r²SCAN gives SrPdIn2 (space group Cmcm) an axial thermal expansivity (1/a)(da/dT) at 300 K of 13.4 ppm/K, a thermal expansion coefficient along the b axis at 300 K of 24.0 ppm/K and a c-axis CTE at 300 K of 16.1 ppm/K.
RPA@r²SCAN predicts that MgSc2SnN4 (space group Pmm2) has a heat of formation of -1.14 eV atom⁻¹.
r²SCAN+U shifted to the HSE06 gap gives Ba2Fe2O5 (space group C2/c) a refractive index at 589 nm at 42° to the c axis of 1.97, a b-axis refractive index at 589 nm of 2.04 and a refractive index at 589 nm in a direction 41° from the a axis of 2.08.
r²SCAN+rVV10 predicts that rhombohedral KYS2(10-14) on top of hexagonal tungsten diselenide (0001) has a work per unit area to separate the interface into two free surfaces of 0.320 J/m2, a minimum interfacial distance of 3.47 angstrom and an interface dipole of -0.137 eV.
r²SCAN predicts that a neutral Ga vacancy in ZnGa4As4S (space group R3m) (site 3a at 0 0 0.4, Ga-rich) has a formation energy of 3.06 eV.
r²SCAN+U gives V2NaO5 (space group Pmn2_1, no. 31) an electron effective mass along c of 17 m_e and an electron effective mass along the a axis of 44 m_e.
r²SCAN+U gives Fe3TiV2(PO4)6 (space group P1) a P 3p orbital occupancy per atom of 1.0, a centre of gravity of the occupied P 3p states with respect to the top of the valence band of -7.24 eV, an O 2p orbital occupancy per atom of 5.1 and a centre of gravity of the occupied O 2p states with respect to the top of the valence band of -5.01 eV.
r²SCAN gives RhZr2Ge2 (space group C2/m, no. 12) an intraband plasma frequency of 2.84 eV, a vF,rms of 3.71 ×10⁵ m/s, a bulk resistivity × electron mean free path of 24.0 ×10⁻¹⁶ Ω m², a plasma frequency along the direction where it is lowest of 2.52 eV, a maximum plasma frequency of 3.33 eV and a best-axis ρλ of 18.5 ×10⁻¹⁶ Ω m².
r²SCAN+rVV10 gives NbZrPb2O6 (space group R3m, no. 160) a volume of 13.9 Å³ per atom.
r²SCAN predicts that a (101)-oriented CdCu2Ge3S8 surface (space group P1, no. 1) (remark: may be polar) has a surface formation energy of 0.39 J/m2.
r²SCAN with spin–orbit coupling predicts that electron transport in In2CuAgTe4 (space group I-42m, no. 121) (remark: The undoped crystal's own electrons and holes change the coefficient by 10 μV/K or more up to 10¹⁹ per cm³ at 600 K and up to 10¹⁹ at 900 K, and the second set's often at heavier doping and lower temperature too. Those values hang on the gap, and on giving electrons and holes the same relaxation time. r2SCAN usually makes a gap too narrow. HSE06 gives these bands a gap of 0.52 eV) has a Seebeck coefficient (1e+18 cm⁻³ doping, 300 K) of -130 μV/K, a Seebeck coefficient (1e+19 cm⁻³ doping, 300 K) of -112 μV/K and a Seebeck coefficient (1e+20 cm⁻³ doping, 300 K) of -50 μV/K.
r²SCAN predicts that AlAg (space group P4/mmm, no. 123) has a unit-cell parameter a of 2.879 angstrom, a unit-cell parameter c of 3.974 angstrom, a mass per unit volume of 6.796 g/cm³ and a nearest-neighbor distance averaged over all atoms of 2.845 angstrom.